Task: estimate the r2SCAN+rVV10 result for Al2 Cs2 S10 Si3 [Fdd2, orthorhombic].
Answer: average Cs Bader charge 0.85 e, average Al Bader charge 2.34 e, average Si Bader charge 2.70 e and average S Bader charge -1.45 e